First-principles data

TlTi2Cl6 (space group C2/m) by r2SCAN+U+rVV10 → μ_Ti 1.19 μB
Ti₃Au (space group P4/mmm, #123), +1% biaxial strain in the (001) plane by GGA-PBEsol → min. optical phonon freq. at Γ (imag. as negative) 105.0 cm-1
CaHfS3 (space group Pnma) by r2SCAN, without spin-orbit coupling, over all directions → electron band mass 0.57 m₀
Y2Al2C3 (space group R-3m), (01-15) surface by r²SCAN → surface formation energy 1.33 J/m²
L21 TiMnCo₂ by r²SCAN → volume per atom 12.5 Å³ per atom
Sn2TeSe6 (space group C2/m), holes by r2SCAN + SOC (remark: The undoped crystal's own electrons and holes change the coefficient by 10 μV/K or more up to 10¹⁹ per cm³ at 600 K and up to 10²⁰ at 900 K, and the second set's often at heavier doping and lower temperature too. Those values, of which some even have their sign reversed, hang on the gap, and on giving electrons and holes the same relaxation time. r2SCAN usually makes a gap too narrow. HSE06 gives these bands a gap of 0.58 eV) → thermopower at 300 K for a doping level of 1e+18 cm⁻³ 505 uV/K, thermopower at 300 K for a doping level of 1e+19 cm⁻³ 314 uV/K, thermopower at 300 K for a doping level of 1e+20 cm⁻³ 141 uV/K, thermopower at 300 K for a doping level of 1e+21 cm⁻³ 33 uV/K
Sr₂NiSbO₆ (space group I4/m, #87), at 300 K by r2SCAN+U → κ_L,a 3.8 W m⁻¹ K⁻¹, b-axis lattice thermal conductivity 3.8 W m⁻¹ K⁻¹, lattice part of the thermal conductivity along c 3.2 W m⁻¹ K⁻¹
Ti₃ZnN (space group Pm3̄m, #221) by r²SCAN → volume per atom 13.6 Å³ per atom
ScPo (space group R-3m) by r²SCAN → magnetization M 0.00 μB per atom
CsPuP2S7 (space group P21/c) by r2SCAN+rVV10 → average Bader charge of Cs 0.84 e, average Bader charge of Pu 1.88 e, average Bader charge of P 1.65 e, average Bader charge of S -0.86 e
Sc₃ZrP₃ (space group P2₁3, #198) by r²SCAN → Sc 3d PDOS at E_F (states/eV/Sc atom) 0.93, Zr 4d PDOS at E_F (states/eV/Zr atom) 1.35, P 3p PDOS at E_F (states/eV/P atom) 0.14
NbTiMoS₆ (space group P3m1, #156) by r2SCAN+D3(BJ) → DOS near E_F (about ±0.2 eV) 0.428 states/eV per atom